La6SSb2Te3 (space group C2/m) by r2SCAN+rVV10 -> S 3p partial density of states at the Fermi level per eV per S atom 0.030
wurtzite aluminium nitride, V_{N}-Si_{Al} associate by r²SCAN -> metastable (+2/+3) level relative to the valence band maximum -0.10 eV, metastable (-2/-1) level relative to the valence band maximum 4.59 eV, metastable (-3/-2) level relative to the valence band maximum 4.52 eV
HoGaO3 (space group Pnma) by r²SCAN -> r2SCAN electronic dielectric constant 4.18
nickel disilicide (NiSi2) (space group Fm-3m), tellurium dissolved at low concentration by r²SCAN (remark: it replaces Si) -> solution enthalpy at the solid solubility limit 2.97 eV, volume difference relative to the pure host 17.3 Å³ per solute atom
LaYAu (space group Amm2) by r²SCAN -> reflectance at 450 nm 51 %, reflectance at 550 nm 57 %, reflectance at 633 nm 59 %, reflectance at 650 nm 59 %
cubic Al(111)/tetragonal Cu2ZnGeS4(103) interface by r2SCAN+rVV10 -> minimum atom–atom distance between film and substrate 2.27 Å, dipole potential step across the interface -0.92 eV
rubidium bichromate (Rb2Cr2O7) (space group P2_1/c) by r²SCAN -> splitting of the top two valence bands 0.00 eV
YRuB2 (space group Pnma) by r²SCAN -> C_abs/V of a small sphere in water (400–700 nm) 13 μm²/μm³, C_abs/V of a small sphere in water (700–1350 nm) 4.5 μm²/μm³